Simulation summary

BaSr5S6 (C2/m, monoclinic), temp. 300 K by r²SCAN+rVV10 => phonon frequency below which 50% of the heat is carried 48 cm-1, phonon frequency below which 90% of the heat is carried 128 cm-1
Hf4BN3 (Pm-3m) by r2SCAN => Δ_SC 0.62 meV, relative width of the superconducting gap distribution 62 %, London penetration depth λ_L 43 nm, coherence length 160 nm, phonon-enhanced Sommerfeld coefficient 7.9 mJ/(K² mol of formula units), sum of the spin-up and spin-down DOS at the Fermi energy 0.26 per eV per atom
PbHoInBr6 (P-31c, trigonal) by r²SCAN+rVV10 => Pb-site V_zz 3.43 ×10²¹ V/m², asymmetry parameter of the electric field gradient at Pb 0.00, In-site V_zz 0.72 ×10²¹ V/m², asymmetry parameter of the electric field gradient at In 0.00, magnitude of e²qQ/h at the In site 13.4 MHz, highest nuclear quadrupole resonance frequency of indium 2.24 MHz
CsBaSi2NH6F22 (P1) by r2SCAN => ρ 2.78 g/cm^3, energy relative to the most stable decomposition products 15 meV atom⁻¹, cohesive energy of the solid 3.85 eV/atom
CsY(CO3)2 (C2/c, monoclinic) by r2SCAN => average volume per atom 14.2 Å³ per atom
TmNiC2 (Amm2, orthorhombic) by r2SCAN => average Tm Bader charge 1.82 e, average Ni Bader charge 0.12 e, average C Bader charge -0.97 e
La6P5 (C2/m, monoclinic) by r²SCAN+rVV10 => elastic tensor component C11 110 GPa, elastic tensor component C12 31.7 GPa, elastic tensor component C13 44.0 GPa, elastic tensor component C22 111 GPa, elastic tensor component C23 44.1 GPa, elastic tensor component C33 101 GPa
NaAu2AlF6 (R-3, rhombohedral) by r2SCAN (remark: doubtful) => direction-averaged hole mass m_h (harmonic mean) 4.851 m₀
wurtzite ZnO (P63mc), Ga on Zn's site next to Ga on Zn's site by PBE0 => binding energy (Ga_{Zn}^{•} + Ga_{Zn}^{•} ⇌ (Ga_{Zn}-Ga_{Zn})^{••}, > 0 is attractive) -0.56 eV
Ca3Fe2Zr2SiO12 (I41/acd) by HSE06 => calculated energy band gap 4.35 eV
BaZn2Si2O7 (Cmcm, orthorhombic), substitutional N on the O site (N_{O}), 8g site at (0.19, 0.97, 0.25) by r²SCAN with HSE06 band edges => spectral width of the emission at T = 300 K (e⁻ capture, initial q = 0) 0.75 eV
ScNiP2 (P4/nmm) by r2SCAN => ΔH_f -1.00 eV/atom
La2Rh6Sb (C2/m, monoclinic) by r2SCAN => elastic tensor component C44 29.1 GPa, elastic tensor component C55 53.8 GPa, elastic tensor component C66 53.5 GPa, elastic tensor component C15 6.8 GPa, elastic tensor component C25 -7.5 GPa, elastic tensor component C35 -1.2 GPa
Mo2Rh2Pt5 (C2/m, monoclinic) by r2SCAN => density of states at the Fermi level 0.84 per eV per atom
CsY2InS4 (P-6m2, hexagonal) by r²SCAN+SOC => valence-band spin splitting 0.00 meV, energy separation of the spin-split conduction bands 1 meV
LuAu2 (Cmmm), on the lattice of UAu2 by BEEF-vdW => near-Fermi-level density of states (DOS, window half-width ≈ 0.4 eV) 0.631 states/eV per atom
ZrSc2Pt3Pd3In3 (Imm2, orthorhombic), (100)-plane biaxial strain: +2%, cell clamped out of plane by PET-MAD-S 1.6 (machine-learned potential) => lowest zone-center optical phonon frequency (negative if imaginary) -28.46 cm-1
ScCuIn (P-62m) by r2SCAN => optical reflectivity R at 450 nm 46 %, optical reflectivity R at 550 nm 54 %, optical reflectivity R at 633 nm 55 %, optical reflectivity R at 650 nm 55 %
ZnWN2 (P63mc, hexagonal) by PET-OMat-S (machine-learned potential) => average volume per atom 10.8 Å³ per atom
Na2SrV2O7 (R32, rhombohedral) by r2SCAN => effective mass of electrons 9.10 m₀
IrGe(001) deposited on ferroelectric orthorhombic HfO2(100) by r²SCAN+rVV10 (remark: this method failed a lab check: work of separation) => work of interfacial separation 1.05 J m-2
C7H13Cl2N3O2 (P21, monoclinic) by r²SCAN+rVV10 => m_h* (∥ b) 7.5 m₀, hole effective mass along [101] 13 m₀
a-C91H9 (ρ = 2.276 g/cm³) by r²SCAN+rVV10 (remark: a learned potential made the glass) => harmonic phonon specific heat at 500 K 1.33 kJ/(kg K), harmonic phonon specific heat at 600 K 1.51 kJ/(kg K)
MnNb2S6 (C2/m) by r²SCAN+rVV10 shifted to the HSE06 gap => calculated absorption threshold measured from the band-gap energy 0.35 eV, threshold energy for direct absorption of 10 per micrometer 0.77 eV, direct absorption coefficient at 589 nm 24 per μm, photovoltaic efficiency limit of a 0.5 μm film from direct optical transitions 0.2 %
Sc3Ga5 (Cmcm, orthorhombic) by r2SCAN => calculated energy band gap 0.00 eV
Fe4Al3Si (P4/mmm, tetragonal) by MACE-MPA-0 (machine-learned potential) => VRH shear modulus G 108.6 GPa, Hill-averaged Young's modulus 269.4 GPa, C11 295.3 GPa, C12 123.5 GPa, C13 127.6 GPa, C33 221.4 GPa
Pm-3m ZrRh3(111) on P63mc AlN(11-20) by r²SCAN+rVV10 => closest atomic contact across the interface 2.13 Å, interfacial dipole 0.269 eV
NaBC (P63/mmc, hexagonal) by HSE06 => calculated energy band gap 1.47 eV
IGZO (P2/m, monoclinic), Al–Al defect pair (Al_{Ga}–Al_{Ga}), long-range-ordered alloy by HSE06 => total spin moment for q = 0 0 Bohr magnetons
C4H10N2S (P21/c, monoclinic) by r²SCAN+rVV10 => convex hull distance ΔE_hull 131 meV atom⁻¹, cohesive energy of the solid 4.08 eV/atom, ρ 1.31 g/cm^3
Rh3Tl2S2 (R-3m) by PBEsol+SOC => λ 0.76, share of the total EPC constant due to the three lowest-frequency phonon branches 19 %, superconducting T_c 4.3 K, T_c (anisotropic) 4.9 K, superconducting transition temperature from the McMillan formula 4.7 K, Allen–Dynes T_c 4.9 K
Pd3Au3In2 (Pmmm) by r2SCAN => average volume per atom 17.0 Å³ per atom